r2SCAN+U and HSE06 run on monoclinic MnO6TeY [C2/c, No. 15] finished: high-frequency dielectric constant = 3.86, ionic dielectric constant ε_ion = 9.60, refr. index = 1.96, birefringence δ = 0.217, sub-bandgap reflectance = 0.106, optical polarizability = 13.1 Å³ per formula unit